Computed values

CoSn(10-10) (P6/mmm) deposited on Al(110) (Fm-3m), coincidence cell 4; r2SCAN+rVV10; work of separation: 2.57 J/m²; shortest distance across: 2.27 Å; contact potential: 0.145 eV
Co9 Pd1 V2 (#123); r²SCAN; width of hyperbolic range: 0.00 eV; mean interband ε2 from 800 to 2500 nm: 61
Ag4 Se1 (#87); r²SCAN; field gradient Vzz (Ag): 2.54 ×10²¹ V/m²; field gradient's asymmetry (Ag): 0.45; field gradient Vzz (Se): -11.1 ×10²¹ V/m²; field gradient's asymmetry (Se): 0.00
Mo2 Ti6 Zn1 (#12); r²SCAN; states at the Fermi level: 0.86 per eV per atom
stannite CuZn2GaSe4 (I-42m); r2SCAN+SOC (remark: The undoped crystal's own electrons and holes change the coefficient by 10 μV/K or more up to 10¹⁸ per cm³ at 900 K, and the second set's often at heavier doping and lower temperature too. Those values hang on the gap, and on giving electrons and holes the same relaxation time. r2SCAN usually makes a gap too narrow. HSE06 gives these bands a gap of 1.73 eV); undoped conductivity over relaxation time (a, 600 K): 0.00026 ×10¹⁸ per Ω m s; undoped conductivity over relaxation time (a, 900 K): 0.013 ×10¹⁸ per Ω m s; undoped conductivity over relaxation time (c, 600 K): 0.00026 ×10¹⁸ per Ω m s; undoped conductivity over relaxation time (c, 900 K): 0.014 ×10¹⁸ per Ω m s
CsRbMg4Hg4As6 (Fmmm); r²SCAN; energy of mixing from CsMg2Hg2As3 and RbMg2Hg2As3 in the Pmmm structure: 1.048 meV/atom
InGeSbO6 (P42nm), (100) surface, ending in 2 O over O, from the bulk band edges; r²SCAN; surface ionization energy: 8.26 eV
Sr2CoRuO6 (C2/m), at 300 K; r2SCAN+U; median free path (heat carriers): 6.6 nm; median speed (heat carriers): 2.9 km/s; median lifetime (heat carriers): 3.2 ps
La7Ru2Ag2 (Imm2); r²SCAN; field gradient Vzz (Ru): -6.66 ×10²¹ V/m²; field gradient's asymmetry (Ru): 0.84; quadrupole coupling size (Ru): 74.1 MHz; highest NQR line (Ru): 20.1 MHz
orthorhombic TeF6; r2SCAN+rVV10; mean electron effective mass: 1.10 electron masses
Na2CrSe3 (C2/m); r²SCAN; states at the Fermi level: 0.32 per eV per atom
Ni2GaTe3 (P-3m1); r2SCAN+rVV10; electrons per atom (filled shells, Ni 3d): 8.9; band centre from the Fermi level (filled shells, Ni 3d): -2.47 eV; electrons per atom (filled shells, Ga 4s): 1.7; band centre from the Fermi level (filled shells, Ga 4s): -5.55 eV; electrons per atom (filled shells, Ga 4p): 1.7; electrons per atom (filled shells, Te 5s): 1.8